Computed values

LDA predicts that arsenopyrite (iron arsenic sulfide) has a unit cell volume of 163.8 Å³ and a number of atoms in the cell of 12. r²SCAN predicts that Cr1 O6 Sr1 Te1 [No. 149] has a unit cell volume (9 atoms) of 122.4 Å³. HSE06 gives InAl3P3As [P3m1] a unit cell volume of 178.3 Å³ and a number of formula units Z of 1. PBE gives SnGeO4 [P-421m] a unit cell volume of 133.8 Å³ and a number of formula units Z of 2. PBEsol predicts that Al1 Ir7 [No. 139] has a unit cell volume (16 atoms) of 224.1 Å³. PBEsol predicts that Ba1 La1 O6 Sr1 Ta1 [No. 146] has a unit cell volume (hexagonal axes) of 463.5 Å³ and a number of formula units Z of 3. r²SCAN predicts that Co2 Nb1 Ru1 [No. 123] has a unit cell volume (Z = 1) of 50.73 Å³ and a volume per atom of 12.68 Å³. r²SCAN predicts that As3 Bi1 Pd4 Sr2 [No. 115] has a unit cell volume of 213.1 Å³ and a number of formula units Z of 1. vdW-DF3-opt1 gives SrTiPt2Sn [I-4m2] a unit cell volume (Z = 2) of 212.7 Å³. HSE06 predicts that Ag1 Ca6 Pt1 [No. 38] has a unit cell volume (Z = 2) of 533.9 Å³. HSEsol predicts that α-zinc sulfate has a unit cell volume of 269.8 Å³ and a number of formula units Z of 4. r²SCAN gives Er1 Rh3 Si2 [No. 12] a unit cell volume (Z = 6) of 563.4 Å³. B3LYP predicts that β-magnesium molybdate [No. 12] has a unit cell volume of 658.6 Å³ and a number of atoms in the cell of 48. PBEsol gives Cu3 S2 Se1 [No. 187] a unit cell volume of 206.0 Å³ and a number of atoms in the cell of 12. rigid-ion Morse (force field) predicts that anatase-type zirconia has a unit cell volume (Z = 4) of 171.0 Å³. SCAN predicts that cadmium germanium phosphide chalcopyrite has a unit cell volume (Z = 4) of 357.0 Å³. PBE gives Co1 Re1 Ta1 [No. 156] a unit cell volume of 44.73 Å³, a number of formula units Z of 1 and a volume per atom of 14.91 Å³. HSE03 gives Ge1 Pt2 Sc1 [No. 63] a unit cell volume (Z = 4) of 265.3 Å³. r2SCAN+rVV10 gives TiV2SiC4 [Pmm2] a unit cell volume of 91.59 Å³ and a number of formula units Z of 1. r2SCAN+SOC predicts that Au1 Pt4 [No. 12] has a unit cell volume of 156.8 Å³ and a number of atoms in the cell of 10. WC gives Mo1 O9 W2 [No. 65] a unit cell volume (Z = 2) of 360.5 Å³ and a volume per atom of 15.02 Å³. PET-MAD-S 1.6 (machine-learned potential) predicts that Mo1 N2 Ta1 [No. 156] has a unit cell volume of 99.59 Å³ and a number of formula units Z of 2. PET-OMat-S (machine-learned potential) gives Au1 Ga1 La1 Sr1 [No. 216] a unit cell volume (16 atoms) of 446.3 Å³. r2SCAN+U gives Co1 Ir1 O2 [No. 166] a unit cell volume (hexagonal axes, Z = 3) of 119.3 Å³. HSE06 gives As2 Co2 Lu1 [No. 139] a unit cell volume (10 atoms) of 152.6 Å³. rev-vdW-DF2 gives Co1 Ni1 Pt2 Si2 [No. 160] a unit cell volume (hexagonal axes) of 249.4 Å³ and a number of atoms in the cell of 18. r²SCAN gives Bi4Mn3ScO12 [C2] a unit cell volume of 508.0 Å³ and a number of atoms in the cell of 40. PBE0 gives F6 K1 Li1 Pb1 [No. 163] a unit cell volume (18 atoms) of 301.1 Å³ and a volume per atom of 16.73 Å³. rev-vdW-DF2 predicts that selenium [No. 12] has a unit cell volume of 144.1 Å³ and a number of atoms in the cell of 6. PBEsol predicts that Fe1 Zr3 [No. 121] has a unit cell volume (32 atoms) of 600.0 Å³. LDA gives Mg1 Pb1 Se4 Sn2 [No. 65] a unit cell volume (16 atoms) of 404.6 Å³. PBEsol predicts that 4H-germanium has a unit cell volume of 183.9 Å³, a number of atoms in the cell of 8 and a volume per atom of 22.98 Å³.